Simulation summary

bismuth telluride (0001) (R-3m)/antimony telluride (0001) (R-3m) heterojunction; r2SCAN+rVV10 with HSE06 band edges; valence band step from Sb2Te3 to Bi2Te3 -0.503 eV; conduction band step from Sb2Te3 to Bi2Te3 -0.453 eV
lead sesquioxide (10-1) (P2_1/c)/magnesium stannide (110) (Fm-3m) heterojunction; r2SCAN+rVV10 with HSE06 band edges; valence band step from Mg2Sn to Pb2O3 -1.99 eV; conduction band step from Mg2Sn to Pb2O3 -0.04 eV
Ba2ZnSb2 (010) (Ibam)/aluminum antimonide (110) (F-43m) heterojunction; r2SCAN+rVV10 with HSE06 band edges; valence band step from AlSb to Ba2ZnSb2 0.17 eV; conduction band step from AlSb to Ba2ZnSb2 -0.77 eV
scandium oxysulfide (0001) (P6_3/mmc)/tin dioxide (110) (P4_2/mnm) heterojunction; r2SCAN+rVV10 with HSE06 band edges; valence band step from SnO2 to Sc2O2S 2.70 eV; conduction band step from SnO2 to Sc2O2S 3.09 eV
SrMg2N2 (10-11) (P-3m1)/boron nitride (0001) (P6_3/mmc) heterojunction; r2SCAN+rVV10 with HSE06 band edges; valence band step from BN to SrMg2N2 3.54 eV; conduction band step from BN to SrMg2N2 0.971 eV
copper tantalum sulfide (110) (P-43m)/TiPtSn (110) (F-43m) heterojunction; r2SCAN+rVV10 with HSE06 band edges; valence band step from TiPtSn to Cu3TaS4 -1.14 eV; conduction band step from TiPtSn to Cu3TaS4 0.50 eV
magnesium silicon arsenide (101) (I-42d)/indium phosphide (110) (F-43m) heterojunction; r2SCAN+rVV10 with HSE06 band edges; valence band step from InP to MgSiAs2 0.256 eV; conduction band step from InP to MgSiAs2 0.631 eV
cadmium sulfide (11-20) (P6_3mc)/copper indium sulfide (101) (I-42d) heterojunction; r2SCAN+rVV10 (remark: this method missed its lab check); valence band step from CuInS2 to CdS -1.23 eV; conduction band step from CuInS2 to CdS 0.02 eV [experiment: the interface of CdS with CuInS2: valence band offset = 0.6 eV (in size, core-level XPS)]
I4/mmm Sr2TiO4(001) on Fm-3m BaO(100); r2SCAN+rVV10 with HSE06 band edges; valence band step from BaO to Sr2TiO4 -0.77 eV; conduction band step from BaO to Sr2TiO4 -0.46 eV
zinc gallate (111) (Fd-3m)/platinum(II) sulfide (110) (P4_2/mmc) heterojunction; r2SCAN+rVV10 with HSE06 band edges; valence band step from PtS to ZnGa2O4 -1.72 eV; conduction band step from PtS to ZnGa2O4 1.13 eV
Sr2Sn (001) (Pnma)/silicon (100) (Fd-3m) heterojunction; r2SCAN+rVV10 with HSE06 band edges; valence band step from Si to Sr2Sn 0.63 eV; conduction band step from Si to Sr2Sn 0.05 eV
cesium oxide (0001) (R-3m)/bismuth trifluoride (101) (Pnma) heterojunction; r2SCAN+rVV10 with HSE06 band edges; valence band step from BiF3 to Cs2O 5.40 eV
barium zincate (01-12) (P3_121)/barium titanate (110) (P4mm) heterojunction; r2SCAN+rVV10 with HSE06 band edges; valence band step from BaTiO3 to BaZnO2 0.20 eV; conduction band step from BaTiO3 to BaZnO2 0.89 eV
I-42d ZnSnAs2(110) on F-43m CuI(110); r2SCAN+rVV10 (remark: not checked against measurements); valence band step from CuI to ZnSnAs2 -0.20 eV; conduction band step from CuI to ZnSnAs2 -1.46 eV
Fm-3m PbSe(110) on Fm-3m Rb2S(110); r2SCAN+rVV10 with HSE06 band edges; valence band step from Rb2S to PbSe 1.32 eV
iridium trifluoride (10-11) (R-3c)/magnesium bismuthate (100) (P4_2/mnm) heterojunction; r2SCAN+rVV10 with HSE06 band edges; valence band step from Bi2MgO6 to IrF3 0.95 eV; conduction band step from Bi2MgO6 to IrF3 3.11 eV